Calculated properties

Calculations on Al2TaZr [P4/mmm] with r2SCAN meta-GGA yield a density of states within about 0.2 eV of the Fermi level of 0.523 states/eV per atom, a shear modulus (Hill average) of 70.42 GPa, a Young's modulus (Hill average) of 180.1 GPa, an elastic constant C11 of 258.5 GPa, an elastic constant C12 of 59.10 GPa and an elastic constant C13 of 98.51 GPa.